With PBEsol+D3, we obtain for GaAlSb2 (Pmn2_1) a unit cell volume of 227.5 Å³ and a number of formula units Z of 2.
With r2SCAN, we obtain for YRh2Pt4AuAl4 (I4/mmm) a unit cell volume (Z = 2) of 364.3 Å³.
Calculations on Zn4SbP3I4 (Cm) with rev-vdW-DF2 yield a unit cell volume (24 atoms) of 693.4 Å³.
Calculations on KRh3Bi2 (P6/mmm) with r2SCAN yield a unit cell volume of 132.2 Å³ and a number of formula units Z of 1.